Simulation summary

WC gives HfSi<sub>2</sub>O<sub>6</sub> (space group C222, orthorhombic) a unit cell volume of 305.2 Å³ and a number of formula units Z of 2.

DFT (PBEsol) gives zinc metastannate (space group Amm2, orthorhombic) a unit cell volume of 166.1 Å³, a number of atoms in the cell of 10 and a volume per atom of 16.61 Å³.